With r2SCAN+U, we obtain for the (121) surface of DyFeO3 orthoferrite (terminated by O over 2 O, O and O) (remark: 4f levels left out) a height of occupied surface states above the valence-band maximum (VBM) of 0.52 eV and a mean tensile surface stress (τ11 + τ22)/2 of 1.4 N/m. With r²SCAN, we obtain for the (100) surface of BaLaCuS3 in Pnma (terminated by S over S (out of LaS), La (out of LaS) and Cu) a height of occupied surface states above the valence-band maximum (VBM) of 0.69 eV and a mean tensile surface stress (τ11 + τ22)/2 of 0.1 N/m.